| Crystal | Space group | Method | Result |
|---|---|---|---|
| ZnCdGeSiO6 | Pc | MACE-MPA-0 (machine-learned potential) | conventional cell volume 193.4 Å³; number of formula units Z 2 |
| Pt5InAs | P4/mmm | GGA-PBEsol | conventional cell volume 113.1 Å³; number of atoms in the cell 7 |
| rhombohedral Bi | R-3m | PET-OMAD-S (machine-learned potential) | unit cell volume (hexagonal axes) 206.5 Å³; number of atoms in the cell 6; volume per atom 34.41 Å³ |
| Hg<sub>4</sub>SeTe<sub>3</sub> | Amm2, No. 38 | GGA-PBEsol | conventional cell volume (16 atoms) 528.9 Å³ |
| Hg2STe | I-42d | r²SCAN | cell volume (16 atoms) 488.4 Å³; volume per atom 30.53 Å³ |
| LaZrGa | P4/nmm, No. 129 | r²SCAN | unit cell volume 158.0 Å³; number of atoms in the cell 6 |
| HfZr3Si2Ge2 | Pm | GGA-PBE | volume of the conventional unit cell (8 atoms) 145.6 Å³ |
| Ca<sub>3</sub>Sn<sub>2</sub>PbTe<sub>6</sub> | C2/m, No. 12 | SevenNet-0 (machine-learned potential) | conventional cell volume 819.3 Å³; number of atoms in the cell 24 |
| PtPdSn4 | P4/mmm | HSE | cell volume V (Z = 1) 135.9 Å³; volume per atom 22.65 Å³ |
| LaSiO<sub>3</sub>F | P-62m, No. 189 | r²SCAN | unit-cell volume (Z = 3) 248.7 Å³; volume per atom 13.82 Å³ |
| CrTl | Fd-3m, No. 227 | r2SCAN+rVV10 | volume of the unit cell 338.9 Å³; number of formula units Z 8 |
| Ag<sub>3</sub>Au<sub>3</sub>Sn<sub>2</sub> | Pm, No. 6 | GGA-PBEsol | cell volume 146.5 Å³; number of formula units Z 1 |
| Hg<sub>2</sub>Zn<sub>3</sub>S<sub>5</sub> | R3m, No. 160 | r²SCAN | volume of the unit cell (hexagonal axes) 659.4 Å³; number of formula units Z 3 |
| Fe<sub>3</sub>Te<sub>3</sub>O<sub>14</sub> | P1, No. 1 | r2SCAN+U | cell volume V 218.8 Å³; number of atoms in the cell 20; volume per atom 10.94 Å³ |
| Al3PAs2 | P3m1 | PBE+D3(BJ) | cell volume V 131.7 Å³; number of formula units Z 1 |
| MgZn<sub>3</sub>Se<sub>4</sub> | R3m, No. 160 | GGA-PBEsol | cell volume V (hexagonal axes, 24 atoms) 559.8 Å³; volume per atom 23.33 Å³ |
| zinc-blende CdSe | F-43m | r²SCAN | unit cell volume 231.8 Å³; number of formula units Z 4 |
| K2CdGeSe4 | I-42m | r²SCAN | volume of the conventional unit cell 445.2 Å³; number of formula units Z 2 |
| Ni<sub>5</sub>Fe<sub>4</sub>S<sub>4</sub> | I4/m, No. 87 | r²SCAN | unit cell volume (26 atoms) 347.4 Å³ |
| Hf<sub>3</sub>TiSi<sub>4</sub> | Pm, No. 6 | r²SCAN | cell volume 131.4 Å³; number of formula units Z 1 |
| LaYPtZn | Amm2, No. 38 | HSE | cell volume V (Z = 2) 198.3 Å³; volume per atom 24.79 Å³ |
| CdI2-type HfS<sub>2</sub> | - | r2SCAN+rVV10 | unit-cell volume (Z = 1) 66.73 Å³; volume per atom 22.24 Å³ |
| Pb<sub>2</sub>NbSnO<sub>6</sub> | P4/mmm, No. 123 | GGA-PBE | volume of the conventional unit cell 141.3 Å³; number of formula units Z 1 |
| MgCdTe2 | P-3m1 | r2SCAN+rVV10 | unit cell volume 108.1 Å³; number of formula units Z 1 |
| Lu<sub>2</sub>Ir<sub>3</sub>Ge | P6<sub>3</sub>/mmc, No. 194 | r²SCAN | conventional cell volume (Z = 2) 206.2 Å³; volume per atom 17.18 Å³ |
| VSi | P2<sub>1</sub>3, No. 198 | DFT-LDA | volume of the conventional unit cell 101.8 Å³; number of formula units Z 4 |
| Ag2AuCu5 | Immm | r²SCAN | unit cell volume (Z = 4) 440.0 Å³ |
| CuRhPt2Al4 | P4mm | SOGGA11 | cell volume V (8 atoms) 113.1 Å³ |
| Sn<sub>2</sub>GeSeTe<sub>2</sub> | P3m1, No. 156 | PET-OMAD-S (machine-learned potential) | unit-cell volume (Z = 1) 166.6 Å³ |
| GdAgO2 | R-3m | GGA-PBEsol | cell volume (hexagonal axes) 201.9 Å³; number of formula units Z 3 |
| V5Cr4 | I4/mmm | r²SCAN | unit cell volume 221.2 Å³; number of atoms in the cell 18 |
| Rb<sub>3</sub>IrO<sub>2</sub> | P4<sub>2</sub>/mnm, No. 136 | r²SCAN | cell volume (Z = 2) 306.2 Å³; volume per atom 25.52 Å³ |